Compound, Space group, Theory, Result
Fe4CoGa2, R-3m, PET-OMat-S (machine-learned potential), "volume of the unit cell (hexagonal axes, 21 atoms) 250.9 Å³"
Pb7Si2C3, "P3m1, No. 156", PET-OMAD-S (machine-learned potential), volume of the unit cell 271.1 Å³; number of atoms in the cell 12
Na2Li2SrP2, "R-3m, No. 166", r²SCAN+D3(BJ)-ATM, "volume of the unit cell (hexagonal axes, Z = 3) 428.8 Å³"
cubic antiperovskite Ca3GeO, Pm-3m, MACE-MPA-0 (machine-learned potential), volume of the unit cell (Z = 1) 109.3 Å³
Ba4Al5Ge3, P-6m2, DFT (r2SCAN), volume of the unit cell (Z = 1) 351.7 Å³
La2Rh, "Pnnm, No. 58", MACE-MPA-0 (machine-learned potential), volume of the unit cell (Z = 2) 199.5 Å³
SrZn3Ga, "I4mm, No. 107", DFT (r2SCAN), volume of the unit cell 200.7 Å³; number of formula units Z 2; volume per atom 20.07 Å³
MgHfRuRh, "F-43m, No. 216", BEEF-vdW, volume of the unit cell 260.2 Å³; number of atoms in the cell 16
ZrSi2, "P6_422, No. 181", DFT-PBEsol, volume of the unit cell 146.4 Å³; number of formula units Z 3
CuPt-ordered InAlP2, -, DFT-PBEsol, volume of the unit cell (hexagonal axes) 273.1 Å³; number of formula units Z 3
K2RbAsF6, Fm-3m, DFT (LDA), volume of the unit cell (40 atoms) 736.7 Å³
Ga6PAs5, "C2, No. 5", DFT (r2SCAN), volume of the unit cell (Z = 2) 535.3 Å³